Simulation summary

DFT (r2SCAN) run on orthorhombic intermetallic CaMgAg in Pnma finished: resistivity times mean free path along worst axis = 18.4 ×10⁻¹⁶ Ω m²
DFT (r2SCAN) run on tetragonal intermetallic Ca₇Mg in I4/mmm finished: nearest neighbours (Ca–Ca) = 3.71 Å, nearest neighbours (Ca–Mg) = 3.71 Å
DFT (r2SCAN) run on monoclinic Bi₂La₂PSbY₂ in P2/m, (100)-plane biaxial strain: +2.4%, cell clamped out of plane finished: density of states within about 0.2 eV of the Fermi level = 0.102 states/eV per atom, energy relative to the unstrained cell = 14.85 meV/atom, mean in-plane stress, positive in tension = 3.015 GPa
DFT (r2SCAN) run on triclinic AlBiCu₂OSe₃ in P1 finished: hole mass (harmonic mean over directions) = 1.964 m_e